Calculated properties

compound	space group	functional	unit-cell volume (hexagonal axes) [Å³]	number of formula units Z	volume per atom [Å³]
Hg2SeTe	R3m	PET-OMAD-S+D3(BJ) (machine-learned potential)	367.2	3	30.60